DFT results

With revPBE, we obtain for BaGd2CuO5 (Pnma) (remark: in its own antiferromagnetic order) a magnetic moment of 0.00 μB/formula unit.
Calculations on MoPb$_{31}$Se$_{32}$ (I4/mmm) with r²SCAN+rVV10 (remark: the magnetic order is undecided) yield a magnetic moment of 3.55 μB per formula unit.
Calculations on Gd$_{2}$GeNi$_{8}$Si (Immm) with DFT (PBEsol) (remark: another spin order may be lower) yield a magnetic moment of 14.15 μB per formula unit.
Calculations on GeO$_{4}$Sn$_{2}$ (P2$_{1}$/c) with r²SCAN+rVV10 yield a net moment m per formula unit of 0.00 μB.
With r²SCAN+rVV10, we obtain for CrTe$_{5}$ (P$\bar{1}$) a total magnetic moment of 0.00 μB per formula unit.
With r2SCAN meta-GGA, we obtain for Au$_{2}$CdS$_{4}$Si (P$\bar{4}$) a net magnetisation of 0.00 μB per formula unit.
With r²SCAN+rVV10, we obtain for RbBaScBr6 (P21) a magnetic moment of 0.00 μB/formula unit.
With r2SCAN meta-GGA, we obtain for ScTa(PO4)2(SO4) (Cc) a total spin moment per formula unit of 0.00 μB.
Calculations on K3Bi3SnS8 (R-3m) with r²SCAN+rVV10 yield a net moment per formula unit of 0.00 μB.
Calculations on AlGa$_{7}$Sb$_{8}$ (F$\bar{4}$3m) with r2SCAN meta-GGA yield a net moment per formula unit of 0.00 μB.
With PBE+U, we obtain for F$_{6}$HfNi (Fm$\bar{3}$m) (remark: other calculations of this phase find no net moment) a total spin moment of 2.0 μB/formula unit.
Calculations on Fe$_{2}$Pt (P$\bar{3}$m1) with PBEsol+SOC (remark: another spin order may be lower) yield a total spin moment per formula unit of 6.00 μB.
Calculations on BaCoF4 (Cmc21) with r2SCAN meta-GGA (remark: other calculations of this phase find no net moment) yield a magnetic moment of 3.0 μB/formula unit.
With r²SCAN+rVV10, we obtain for MoTe (P6$_{3}$/m) a magnetic moment per formula unit of 0.00 μB.
Calculations on SeTe$_{7}$V$_{4}$ (P3m1) with rev-vdW-DF2 (remark: another spin order may be lower) yield a total spin moment per formula unit of 3.42 μB.
Calculations on FeO$_{3}$Sb (C2/c) with r2SCAN meta-GGA yield a magnetic moment per formula unit of 0.00 μB.
With HSE06 hybrid DFT, we obtain for BaFe$_{2}$O$_{12}$Se$_{4}$ (P2/c) a net magnetisation of 0.00 μB per formula unit.
With r²SCAN+rVV10, we obtain for RbTe2O4Cl (P4/mmm) a net magnetic moment of 0.00 μB/formula unit.
With r2SCAN meta-GGA, we obtain for FeF3 (P6322) a magnetic moment per formula unit of 0.00 μB.
With r2SCAN meta-GGA, we obtain for D019 Co$_{3}$W (P6$_{3}$/mmc) (remark: other calculations of this phase find no net moment) a total spin moment of 1.72 μB per formula unit.
With r2SCAN meta-GGA, we obtain for O$_{10}$Sn$_{3}$Ti$_{2}$ (P$\bar{4}$2$_{1}$m) a total spin moment of 0.00 μB per formula unit.
With DFT (PBEsol), we obtain for BiFeMoP (P3m1) (remark: another spin order may be lower) a total magnetic moment of 1.37 μB/formula unit.
With r²SCAN+rVV10, we obtain for CdCu$_{2}$Mg$_{3}$Rh$_{2}$Sb$_{4}$ (Pm) a net moment per formula unit of 0.00 μB.
With r2SCAN meta-GGA, we obtain for BF$_{4}$Hg (P3m1) a net moment per formula unit of 0.00 μB.